First-principles data

formula, space group, method, remark, result
AlBAs2, #115, PBEsol, -, unit cell volume (Z = 1) 72.13 Å³
Hf9Ta7N24, #3, r²SCAN, -, unit cell volume (80 atoms) 977.6 Å³
RbNa2Bi, #225, r²SCAN, -, cell volume V (Z = 4) 513.8 Å³
Cr2NiSn3, Cmmm, BEEF-vdW, -, volume of the unit cell (Z = 2) 238.7 Å³
In2AlBSb4, #38, PBEsol, -, cell volume V (Z = 2) 458.1 Å³; volume per atom 28.63 Å³
ZrSiC2, #186, PBE, -, unit-cell volume 108.0 Å³; number of formula units Z 2; volume per atom 13.50 Å³
AuCuAs2O2Se2, #115, MACE-MPA-0 (machine-learned potential), -, unit cell volume 126.0 Å³; number of atoms in the cell 8; volume per atom 15.75 Å³
Cs4Li4PoTe3, #107, PBEsol, -, volume of the conventional unit cell (24 atoms) 826.5 Å³
Ag2Hg2SiS5, #81, r²SCAN, -, conventional cell volume 462.4 Å³; number of atoms in the cell 20
Sr10Mg21Ge15, #87, LDA, -, volume of the conventional unit cell (Z = 2) 2122 Å³
C26H34Br2N2, #2, r2SCAN+rVV10, -, unit cell volume (Z = 1) 574.1 Å³
CdAl2S4, C2, SevenNet-0 (machine-learned potential), -, unit-cell volume (Z = 2) 327.1 Å³
orthorhombic HgO, -, PBE+D3, -, unit-cell volume (Z = 4) 142.1 Å³
W2Ru2CuAl3, P4mm, HSE12s+SOC, -, volume of the unit cell (Z = 1) 115.9 Å³
monoclinic perovskite BiMnO3, #15, r2SCAN+rVV10, -, unit cell volume (40 atoms) 480.4 Å³
In4AlAs4Sb, #160, PBEsol, -, "unit cell volume (hexagonal axes, 30 atoms) 850.6 Å³"
C10H19NO, #4, r2SCAN+rVV10, -, conventional cell volume 464.4 Å³; number of formula units Z 2
Bi2GaI4, #113, r2SCAN+rVV10, -, cell volume V (Z = 2) 524.6 Å³; volume per atom 37.47 Å³
TmVO4, #141, PBE, -, volume of the unit cell 322.0 Å³; number of atoms in the cell 24
Sn8GePb7, #81, PBEsol, -, unit-cell volume 588.8 Å³; number of atoms in the cell 16; volume per atom 36.80 Å³
ZrIr7, #225, GFN1-xTB (tight binding), -, volume of the unit cell 526.3 Å³; number of atoms in the cell 32
HfTa2Mn9, #166, r²SCAN, -, "unit-cell volume (hexagonal axes, 36 atoms) 520.6 Å³; volume per atom 14.46 Å³"
TaMoRuIr5, #25, PBEsol, -, unit cell volume 114.9 Å³; number of formula units Z 1
Sc5Hf5Si6, #38, r²SCAN, -, cell volume (32 atoms) 608.6 Å³
CaSnS2, P4/nmm, PBEsol, -, conventional cell volume 185.8 Å³; number of formula units Z 2
Ca2Pd3Si, R-3m, HSE06, -, "cell volume V (hexagonal axes, Z = 3) 330.5 Å³; volume per atom 18.36 Å³"
ZnCN2, #166, r²SCAN, -, "unit-cell volume (hexagonal axes, Z = 3) 127.5 Å³"
Sr2Bi2O5, Pnma, r²SCAN, -, conventional cell volume (36 atoms) 682.6 Å³
CS2, #64, LDA, doubtful: it relaxed to a cell whose proportions differ from the given one's by over 8%, cell volume (Z = 4) 257.5 Å³
Sc2ZrO5, #36, r²SCAN, -, unit cell volume 432.3 Å³; number of formula units Z 4
Ge9Sn, #160, PBEsol, -, "cell volume V (hexagonal axes, 30 atoms) 720.3 Å³"
W4S3Se5, P3m1, PET-MAD-S 1.6+D3(BJ) (machine-learned potential), -, unit cell volume (12 atoms) 235.8 Å³